Calculated properties

1. tetragonal AuPt2Ca3 (No. 123): r2SCAN calculated bandgap 0.0 eV